MACE-MPA-0 (machine-learned potential) run on orthorhombic CrMn5 in Amm2, No. 38 finished: highest Γ-point phonon frequency of the simulation cell = 194.1 cm^-1
DFT (r2SCAN) run on Na2PbGeTe2Se2 in Fmm2 finished: relative permittivity ε_r (electronic contribution, averaged over directions) = 8.788, long-wavelength index of refraction (isotropic average) = 2.965
DFT (r2SCAN) run on cubic ordered GaAs0.25P0.75 in P-43m, No. 215 finished: orientationally averaged coefficient of linear thermal expansion α_L at room temperature from fully quasiharmonic r²SCAN calculations = 5.7 ppm/°C, degree of cancellation of the positive thermal expansivity contribution by negative-γ phonon modes at room temperature (r2SCAN meta-GGA) = 5 %
DFT (r2SCAN) run on orthorhombic Mg2Pd3Au in Cmmm, No. 65 finished: real part ε_1 of the complex permittivity for 633 nm light = -7.4, imaginary permittivity ε″ at 633 nm = 15
DFT (r2SCAN) run on GdRhH6 in R-3m finished: lowest Γ-point phonon frequency excluding acoustic modes (imaginary reported as negative) = 69.34 cm^-1
r²SCAN+rVV10 with HSE06 band edges run on orthorhombic Ga2Te5 in Cmc21, No. 36, bromine incorporated on the tellurium sublattice (Br_{Te}), Wyckoff 4a (0, 0.14, 0.57), at the chemical potential limit that most favors the defect finished: ΔE_f(q = +1) with the Fermi energy at the VBM = 0.00 eV, ΔE_f(q = -1) with the Fermi energy at the VBM = 1.86 eV
r²SCAN+U run on orthorhombic FeTiO3 in Cmcm, No. 63 finished: Bader volume averaged over Fe sites = 11.9 Å3, Bader volume averaged over Ti sites = 7.8 Å3, Bader volume averaged over O sites = 17.1 Å3
DFT (r2SCAN) run on rhombohedral ordered Ge0.75Si0.25 in R3m, No. 160, indium incorporated on the germanium sublattice (In_{Ge}) (site 4 of 12), 1/36 substitution finished: lattice constant a = 3.983 Å, lattice parameter c = 77.87 Å, mean dopant–neighbour distance over the 4 closest atoms = 2.554 Å, relative variation of the volume per atom = 1.065 %
DFT (r2SCAN) run on antiperovskite Rb3AuO in Pm-3m, No. 221, (310) face finished: E_surf = 0.25 J/m2
r²SCAN+rVV10 run on monoclinic AuAsSe in Cm, No. 8 finished: density of states at the Fermi energy = 0.16 per eV per atom
r²SCAN+rVV10 run on V4SiTe4 in Pbam finished: principal component of the electric field gradient at the silicon site = 2.28 ×10²¹ V/m², quadrupole asymmetry parameter for silicon = 0.11
r²SCAN with independent particles and HSE06's gap run on GeSe2 in P42/nmc finished: variation of the optical absorption onset with polarisation = 0.50 eV, independent-particle electronic dielectric constant = 7.57, photovoltaic efficiency limit for an absorber thickness of 500 nm = 25.2 %, abs. coeff. (589 nm) = 3.82 per μm
DFT (r2SCAN) run on tetragonal La8Si5Sb in I-4, No. 82 finished: bulk elastic modulus = 53 GPa
DFT (r2SCAN) run on tetragonal Sc6C2Sb3 in I4/mmm, No. 139 finished: Bader volume averaged over Sc sites = 11.6 Å3, Bader volume averaged over C sites = 18.6 Å3, Bader volume averaged over Sb sites = 41.2 Å3
DFT (PBEsol) run on rhombohedral Co3Cu4 in R3m, No. 160 finished: mean atomic volume = 10.9 Å³ per atom
DFT (r2SCAN) run on MgPt2Al in Fm-3m finished: bare plasma frequency ω_pl = 7.98 eV, √⟨v_F²⟩ = 9.94 ×10⁵ m/s, ρ·λ = 7.88 ×10⁻¹⁶ Ω m²
DFT (r2SCAN) run on ErMo6Se8 in R-3 (remark: metallic, and in good metals electrons carry most of the heat) finished: ratio of bulk to shear moduli (K/G) = 2.10, longitudinal sound velocity v_L = 4.23 km s⁻¹, shear wave velocity = 2.29 km s⁻¹, average sound velocity = 2.55 km s⁻¹, Θ_D = 278 K, minimum lattice contribution to the thermal conductivity = 0.66 W m-1 K-1
DFT (r2SCAN) run on orthorhombic LaVS3 in Pnma, No. 62 finished: energy above the hull (EAH) = 0.0 meV/atom, cohesive energy of the solid = 5.37 eV/atom, ρ = 4.77 g cm⁻³
DFT (r2SCAN) run on tetragonal CuHf2Bi3 in P-4m2, No. 115, palladium incorporated on the copper sublattice (Pd_{Cu}), 1/4 substitution finished: lattice constant a = 4.035 Å, lattice parameter c = 8.710 Å, mean dopant–neighbour distance over the 8 closest atoms = 2.955 Å, relative variation of the volume per atom = 0.391 %
r²SCAN+rVV10 run on monoclinic Pb6Se5 in C2/m, No. 12, (10-1) face, outermost layer Pb6Se5, subsurface Pb6Se5 finished: isotropic surface stress f (tensile positive) = -0.4 N/m
r²SCAN+rVV10 run on monoclinic C13H15N3S in Cc, No. 9 finished: mean Bader charge on carbon atoms = 0.06 e, mean Bader charge on hydrogen atoms = 0.05 e, mean Bader charge on nitrogen atoms = -0.54 e, mean Bader charge on sulfur atoms = 0.06 e
r²SCAN+rVV10 run on C9H9N in P21/c finished: C 2p orbital occupancy per atom = 2.9, carbon 2p band centre (filled states only, valence band top at zero) = -4.10 eV, H 1s orbital occupancy per atom = 0.7, hydrogen 1s band centre (filled states only, valence band top at zero) = -5.12 eV, N 2p orbital occupancy per atom = 3.6, nitrogen 2p band centre (filled states only, valence band top at zero) = -2.98 eV
DFT (r2SCAN) run on BaSrSc4In2Ga2 in Amm2 finished: ρ = 4.559 g cm⁻³, average nearest-neighbor distance ⟨d_NN⟩ = 2.982 Å, lattice constant a = 6.611 Å, length of lattice vector b = 6.618 Å, lattice parameter c = 12.88 Å, mean bond length between the Sc site and its 8 nearest neighbours = 3.134 Å
PBEsol+SOC run on tetragonal VWMo in I4mm, No. 107 finished: Drude plasma frequency in the a direction = 7.0 eV, ħω_p,c = 6.3 eV
hybrid DFT (HSE06) run on monoclinic CeFeCl6 in C2/m, No. 12 finished: computed E_gap = 1.60 eV
DFT (PBEsol) run on Ca2PdAu in Fm-3m, +1% biaxial strain in the (110) plane, other dimensions held (remark: without LO-TO splitting) finished: maximum zone-center phonon frequency (no LO-TO splitting) = 212 cm^-1
r²SCAN+SOC run on NbVCo2 in P4/mmm finished: Nb orbital magnetic moment (spin quantization axis along c) = -0.006 Bohr magnetons, V orbital magnetic moment (spin quantization axis along c) = 0.004 Bohr magnetons, Co orbital magnetic moment (spin quantization axis along c) = 0.051 Bohr magnetons, orbital contribution to the Nb magnetic moment with spins oriented along the a axis = -0.005 Bohr magnetons, orbital contribution to the V magnetic moment with spins oriented along the a axis = 0.002 Bohr magnetons, orbital contribution to the Co magnetic moment with spins oriented along the a axis = 0.052 Bohr magnetons
r²SCAN+U run on orthorhombic RbNpWO6 in Imma, No. 74 finished: Bader volume averaged over Rb sites = 31.5 Å3, Bader volume averaged over Np sites = 15.2 Å3, Bader volume averaged over W sites = 8.5 Å3, Bader volume averaged over O sites = 16.4 Å3
DFT (r2SCAN) run on orthorhombic Ba2Ag3Al in Fmmm, No. 69 finished: Fermi-level DOS projected onto Ba 5d orbitals (per eV per Ba atom) = 0.78, Fermi-level DOS projected onto Ag 4d orbitals (per eV per Ag atom) = 0.042, Fermi-level DOS projected onto Al 3p orbitals (per eV per Al atom) = 1.42
DFT (r2SCAN) run on ZrPdAl5 in P4/mmm finished: bare plasma frequency ω_pl = 4.74 eV, √⟨v_F²⟩ = 6.19 ×10⁵ m/s, ρ·λ = 15.4 ×10⁻¹⁶ Ω m², min. plasma freq. = 3.18 eV, plasma frequency along the direction where it is highest = 5.36 eV, figure of merit ρλ along the optimal transport axis = 12.5 ×10⁻¹⁶ Ω m²
r²SCAN+U+rVV10 run on monoclinic K2LiVBr6 in C2/m, No. 12 finished: conduction-band effective mass = 7.40 m0
DFT (r2SCAN) run on rhombohedral SrYMg2Au4 in R-3m, No. 166 finished: mean Bader charge on strontium atoms = 1.41 e, mean Bader charge on yttrium atoms = 1.78 e, mean Bader charge on magnesium atoms = 1.53 e, mean Bader charge on gold atoms = -1.56 e